Calculated properties

Formula, Space group, Case, Method, Remark, Result, experimental value
ScNiGa2, #63, -, PBEsol+DMFT, -, γ 3.432 mJ/(mol K²), -
Sc4FeCu, #123, -, r2SCAN, -, formation energy relative to the convex hull 96 meV atom⁻¹; E_coh per atom 4.16 eV per atom; electronic DOS g(EF) 0.92 per eV per atom; γ_band 13.02 mJ/(mol K²); mass density 4.17 g/cc, -
ordered Mg0.5Hg0.5S, #26, -, r2SCAN, -, S_vib at 50 K 13.4 J/(mol K); S_vib at 100 K 27.8 J/(mol K); S_vib at 200 K 51.8 J/(mol K); S_vib at 298 K 69.2 J/(mol K); S_vib at 600 K 102.4 J/(mol K); S_vib at 1000 K 127.4 J/(mol K), -
AgSiBO4, #82, -, r2SCAN, -, S_vib at 50 K 9.8 J/(mol K); S_vib at 100 K 31.5 J/(mol K); S_vib at 200 K 74.2 J/(mol K); S_vib at 298 K 111.3 J/(mol K); S_vib at 600 K 202.3 J/(mol K); S_vib at 1000 K 282.1 J/(mol K), -
Y4PtGa3, #44, -, r2SCAN, -, formation energy relative to the convex hull 20 meV atom⁻¹; E_coh per atom 4.73 eV per atom; electronic DOS g(EF) 0.57 per eV per atom; γ_band 10.64 mJ/(mol K²); mass density 6.73 g/cc; formation energy with SOC -0.888 eV per atom, -
Sr2CdO3, #164, -, PBEsol, -, entropy S at T = 298.15 K 166.44 J/(mol K), -
ZrAl4C4, #164, -, r2SCAN, -, CV at 50 K 8.1 J/(mol K); CV at 100 K 42.3 J/(mol K); CV at 200 K 109.8 J/(mol K); CV at 298 K 152.1 J/(mol K); CV at 600 K 200.7 J/(mol K); CV at 1000 K 215.1 J/(mol K), -
Mg4Cu2Zn3, #12, -, r2SCAN, -, formation energy relative to the convex hull 92 meV atom⁻¹; E_coh per atom 2.20 eV per atom; electronic DOS g(EF) 0.26 per eV per atom; γ_band 5.58 mJ/(mol K²); mass density 4.63 g/cc, -
SrBC2, #14, -, "r2SCAN+rVV10, harmonic, at constant volume", -, CV(298 K) from r2SCAN harmonic phonons 65.2 J/(mol K), -
Pd7Bi2Te2, #12, -, r2SCAN, -, formation energy relative to the convex hull 70 meV atom⁻¹; E_coh per atom 3.69 eV per atom; electronic DOS g(EF) 0.27 per eV per atom; γ_band 7.0 mJ/(mol K²); mass density 10.78 g/cc; formation energy with SOC -0.219 eV per atom, -
Cu2FeBr6, C2/c, -, r2SCAN+U+rVV10, -, formation energy relative to the convex hull 84 meV atom⁻¹; electronic DOS g(EF) 0.27 per eV per atom; γ_band 5.76 mJ/(mol K²); mass density 4.41 g/cc, -
Cu4Se3, #227, -, r2SCAN, -, formation energy relative to the convex hull 84 meV atom⁻¹; E_coh per atom 3.42 eV per atom; electronic DOS g(EF) 0.21 per eV per atom; γ_band 3.43 mJ/(mol K²); mass density 6.21 g/cc, -
ZrSiO4, I41/amd, -, "r2SCAN, quasi-harmonic to first order, at constant pressure, with the electrons' part, if any", -, r2SCAN-calculated heat capacity Cp at room temperature 100.2 J/(mol K), "heat capacity 98.83 J/(mol K) (tetragonal, 298 K)"
AlSiSe3, #162, -, r2SCAN+rVV10, -, S_vib at 50 K 14.5 J/(mol K); S_vib at 100 K 48.0 J/(mol K); S_vib at 200 K 107.0 J/(mol K); S_vib at 298 K 149.5 J/(mol K); S_vib at 600 K 231.5 J/(mol K); S_vib at 1000 K 294.0 J/(mol K), -
Pd2TiAl, P4/mmm, -, r2SCAN, -, formation energy relative to the convex hull 20 meV atom⁻¹; E_coh per atom 4.87 eV per atom; electronic DOS g(EF) 0.49 per eV per atom; γ_band 4.64 mJ/(mol K²); mass density 8.05 g/cc, -
GaOCl, #59, -, r2SCAN+rVV10, -, CV at 50 K 11.1 J/(mol K); CV at 100 K 29.7 J/(mol K); CV at 200 K 51.9 J/(mol K); CV at 298 K 61.8 J/(mol K); CV at 600 K 70.8 J/(mol K); CV at 1000 K 73.2 J/(mol K), -
"non-crystalline zirconium-copper-aluminum-nickel (40 at.% Zr, 35 at.% Cu, 15 at.% Al and 10 at.% Ni)", -, -, r2SCAN, a learned potential made the glass, electronic DOS g(EF) 0.69 per eV per atom; unrenormalised electronic heat capacity coefficient 1.9 ×10⁻⁴ k_B/K per atom, -
Ta2RhAu, #123, -, PBEsol+DMFT, -, γ 6.132 mJ/(mol K²), -
CoB, I41/amd, "double counting: fixed, bands: r2scan, kelvin: 600", r2SCAN+DMFT at 600 K with a fixed double counting, -, share of the density of states projected onto magnetic ions at the poorer gap edge in dynamical mean-field theory (0 if there is no gap or a wide band sets it) 0.00 %; electronic heat capacity coefficient by DMFT 3.4 mJ/(mol K²), CoB (Pnma): Sommerfeld coefficient 0.66 mJ/(mol K²)
SnSi5, #10, -, r2SCAN, -, lowest Γ-point phonon frequency excluding acoustic modes (imaginary reported as negative) 61.80 cm-1; isotropically averaged linear thermal expansion coefficient (TEC) at room temperature 3.148 ppm/°C; overall Grueneisen parameter (T = 300 K) 0.510; heat capacity at room temperature under constant pressure 124.38 J/(mol K); entropy S at T = 298.15 K 137.22 J/(mol K), -
Ti3CrAl2, #164, -, "r2SCAN, harmonic", -, first phonon bandgap edge ratio f_upper/f_lower from r2SCAN (1 when no gap exists) 1.06; DFT-r2SCAN zero point energy 45.4 meV atom⁻¹; vibrational entropy S_vib at 298 K (r2SCAN) 145.2 J/(mol K), -
Y4As3Te, P63/mmc, -, r2SCAN+rVV10, -, formation energy relative to the convex hull 0.0 meV atom⁻¹; E_coh per atom 5.46 eV per atom; electronic DOS g(EF) 0.22 per eV per atom; γ_band 4.16 mJ/(mol K²); mass density 5.75 g/cc; formation energy with SOC -1.821 eV per atom, -
Y3RuZn8, R3m, -, r2SCAN, -, formation energy relative to the convex hull 82 meV atom⁻¹; E_coh per atom 2.86 eV per atom; electronic DOS g(EF) 0.40 per eV per atom; γ_band 11.3 mJ/(mol K²); mass density 7.14 g/cc, -
YGaSi, #74, -, r2SCAN, -, formation energy relative to the convex hull 0.0 meV atom⁻¹; E_coh per atom 4.61 eV per atom; electronic DOS g(EF) 0.17 per eV per atom; γ_band 1.20 mJ/(mol K²); mass density 5.22 g/cc, -